Formula & Symmetry & Theory & Result \\
\hline
trigonal BaSrCaMgSi₂O₈ & P3m1, #156 & PET-OMAD-S (machine-learned potential) & unit cell volume (Z = 1) 177.4 Å³; volume per atom 12.67 Å³ \\
CaSnTe2 & C2/m & optB88-vdW & unit cell volume 261.2 Å³; number of atoms in the cell 8 \\
trigonal barium tin vanadium oxide (BaSnV₂O₈) & P3̄m1, #164 & PBEsol & cell volume V 194.8 Å³; number of atoms in the cell 12 \\
CuZn2GaS4 & I-42m & PBEsol & unit-cell volume (Z = 2) 300.2 Å³ \\